Computed values

Q: What does r²SCAN with spin–orbit coupling give for C$_8$H$_{14}$ (P2$_1$/c, #14)?
A: The valence-band spin splitting is 0.00 meV, the valence-band spin-splitting strength α$_v$ is 0.00 eV Å, the conduction-band spin splitting Δ$_c$ is 0.00 meV and the spin-splitting parameter α of the conduction band is 0.00 eV Å.

Task: estimate the HSE06 result for TaLaMg$_2$O$_6$ (R$\bar{3}$, #148) (+1% [11$\bar{2}$0] uniaxial strain).
Answer: a-axis lattice constant 5.566 Å, unit-cell parameter c 14.28 Å, density 6.000 g cm⁻³, ⟨d$_{NN}$⟩ 2.041 Å, shortest center-to-vertex distance in the Ta coordination polyhedron 1.995 Å and longest Ta bond length in the first coordination shell 1.999 Å

Task: estimate the r²SCAN+rVV10 result for Bi$_6$YLa$_5$ (C2/m, #12).
Answer: product of resistivity and electron mean free path along the least favourable axis 163 ×10⁻¹⁶ Ω m²

Q: What does revM06 give for ZrHfO$_4$ (Cmmm, #65) (under 3 GPa pressure)?
A: The calculated minimum direct energy gap is 7.447 eV.

Q: What does r2SCAN give for Cd$_4$SnSe$_5$ (I$\bar{4}$, #82) (+3% isotropic strain within the (001) plane)?
A: The static ε$_r$ is 12.3.

Q: What does r²SCAN+rVV10 give for ScCsGeTe$_3$ (P2$_1$/m, #11)?
A: The electric field gradient (EFG) V$_{zz}$ at cesium nuclei is -6.70 ×10²¹ V/m², the (V$_{xx}$ − V$_{yy}$)/V$_{zz}$ at the Cs site is 0.62, the Cs quadrupolar coupling constant C$_Q$ (absolute value) is 0.556 MHz, the highest nuclear quadrupole resonance frequency of cesium is 0.114 MHz, the electric field gradient (EFG) V$_{zz}$ at scandium nuclei is -0.69 ×10²¹ V/m² and the (V$_{xx}$ − V$_{yy}$)/V$_{zz}$ at the Sc site is 0.74.

Q: What does r²SCAN+U give for rutile NiF$_2$?
A: The electron effective mass in the ab plane is 2.4 m0 and the electron effective mass m$_e$* along the c direction is 2.8 m0.

Task: estimate the HSE06 with spin–orbit coupling result for electrons in InGaN2 (I-42d).
Answer: thermoelectric power at 300 K and a carrier density of 1e+18 cm⁻³ -233 uV/K, thermoelectric power at 300 K and a carrier density of 1e+19 cm⁻³ -82 uV/K and thermoelectric power at 300 K and a carrier density of 1e+20 cm⁻³ -23 uV/K

Q: What does r²SCAN, for the best-conducting or the mean polarisation give for SrLaTe2 (P-3m1) (wavelength: 633, thickness: 10)?
A: The lowest plasmon energy ħω_p (highest-conductivity or averaged polarization) is 1.33 eV.

Task: estimate the r²SCAN with HSE06 band edges result for a Fe atom occupying an In lattice site in tetragonal In$_2$S$_3$ (Wyck. 16h, x/a = 0, y/b = 0.02, z/c = 0.67).
Answer: (3+/2+) triple donor level above the valence band 0.07 eV, (3+/2+) triple donor level below the conduction band 1.80 eV, (2+/1+) double donor level above the valence band 0.08 eV, (2+/1+) double donor level below the conduction band 1.79 eV, (1+/0) donor level above the valence band 0.49 eV and (1+/0) donor level below the conduction band 1.37 eV

Q: What does r²SCAN+rVV10 give for Ba3Au4Bi4 (Immm)?
A: The DOS at the Fermi level is 0.22 per eV per atom.

Q: What does r2SCAN give for GaPdLi$_2$ (F$\bar{4}$3m, #216)?
A: The Fermi-surface rms of the electron group velocity is 0.94 ×10⁶ m/s, the electron–phonon coupling-weighted log-average phonon energy ħω_log is 14 meV, the λ-weighted rms phonon frequency √⟨ω²⟩ is 22 meV, the Eliashberg function moment 2∫ω α²F(ω) dω is 220 meV², the phonon energy at which the cumulative electron-phonon coupling λ(ω) reaches half its total is 13 meV and the phonon cutoff energy is 54 meV.

Task: estimate the r2SCAN result for YNiRhSi2 (I-4m2).
Answer: nearest-neighbour Ni–Si distance 2.35 Å, nearest-neighbour Rh–Si distance 2.35 Å and nearest-neighbour Y–Si distance 3.05 Å

Task: estimate the r2SCAN result for GaZn$_3$Mn$_4$Si$_4$ (Amm2, #38).
Answer: lowest Γ-point phonon frequency excluding acoustic modes (imaginary reported as negative) 108.3 cm⁻¹

Q: What does r2SCAN give for V12NiSn3 (Pmmm)?
A: The electronic density of states N(E$_F$) with SO coupling is 0.91 per eV per atom.

Q: What does SCAN give for Ti3Ir2Sn3 (P-62m)?
A: The density of states within about 0.4 eV of the Fermi energy is 0.685 states/eV per atom.